Q: What does DFT-PBEsol give for HfZrRu2Sb2 (P-4m2)?
A: The cell volume is 122.5 Å³ and the number of formula units Z is 1.

Q: What does rVV10 give for InTaOBr4 (C2)?
A: The cell volume (14 atoms) is 380.3 Å³.

Q: What does DFT-r2SCAN give for Ba4 In3 O12 Tc1 (Im-3m)?
A: The cell volume is 586.4 Å³ and the number of atoms in the cell is 40.

Q: What does r2SCAN+rVV10 give for As4 Ba4 Ge1 (P-43n)?
A: The cell volume (Z = 8) is 2405 Å³.

Task: estimate the HISS result for Cd1 Hg3 Se1 Te3 (R3m).
Answer: cell volume (hexagonal axes, 24 atoms) 793.3 Å³

Q: What does PET-MAD-S 1.6 (machine-learned potential) give for Hf1 S4 Ti1 (Pc)?
A: The cell volume is 222.6 Å³ and the number of formula units Z is 2.

Task: estimate the r2SCAN+rVV10 result for Ag2 Ge1 Mg1 Se4 (I-4).
Answer: cell volume 406.7 Å³ and number of formula units Z 2

Task: estimate the PET-OMAD-S (machine-learned potential) result for Al1 W1 (Fd-3m).
Answer: cell volume 240.5 Å³, number of formula units Z 8 and volume per atom 15.03 Å³

Task: estimate the DFT-PBEsol result for Ag2 Pb1 Se3 (Cmc2_1).
Answer: cell volume 670.3 Å³ and number of formula units Z 4

Task: estimate the r2SCAN+U result for Br1 F2 Fe1 (Immm).
Answer: cell volume 303.4 Å³, number of atoms in the cell 16 and volume per atom 18.96 Å³

Task: estimate the DFT-r2SCAN result for Ca3 Ga3 O14 Si2 Ta1 (P321).
Answer: cell volume 283.4 Å³ and number of formula units Z 1

Q: What does PET-OMAD-S (machine-learned potential) give for O4 W1 Zn1 (P2/c)?
A: The cell volume is 131.3 Å³ and the number of formula units Z is 2.

Task: estimate the DFT-r2SCAN result for Ag2 Mg1 Se4 Si1 (I-4).
Answer: cell volume 401.1 Å³ and number of formula units Z 2

Q: What does DFT-PBEsol give for L12 FeNi3 (Pm-3m)?
A: The cell volume (4 atoms) is 42.41 Å³.

Q: What does SCAN give for Ge1 In2 Na2 Se6 (Cc)?
A: The cell volume (44 atoms) is 1274 Å³.

Q: What does PET-OMat-S (machine-learned potential) give for O5 Ta2 (Pmm2)?
A: The cell volume is 179.0 Å³ and the number of atoms in the cell is 14.

Q: What does PET-MAD-S 1.6 (machine-learned potential) give for CuAu-ordered InGaSb2 (P-4m2)?
A: The cell volume (4 atoms) is 127.7 Å³ and the volume per atom is 31.92 Å³.

Q: What does DFT-PBEsol give for La6Ce3N10 (C2/m)?
A: The cell volume is 685.1 Å³ and the number of formula units Z is 2.

Q: What does DFT-r2SCAN give for Ba1 Os2 Si2 (Fddd)?
A: The cell volume (40 atoms) is 820.0 Å³ and the volume per atom is 20.50 Å³.

Q: What does DFT-HSE06 give for Ga1 Ge1 O3 (P2_1/c)?
A: The cell volume (40 atoms) is 474.8 Å³.

Task: estimate the DFT-PBEsol result for Ag2 Al1 Ba1 Se4 (I222).
Answer: cell volume (16 atoms) 397.6 Å³

Task: estimate the DFT-r2SCAN result for Fe2 Ga5 Sr1 (Immm) (remark: doubtful).
Answer: cell volume (16 atoms) 290.4 Å³

Task: estimate the DFT-PBE result for Ag1 Co2 Cu2 (R-3m).
Answer: cell volume (hexagonal axes, 15 atoms) 192.4 Å³

Q: What does DFT-PBE give for Mg1 O3 Si1 (C2/m)?
A: The cell volume is 188.5 Å³ and the number of atoms in the cell is 20.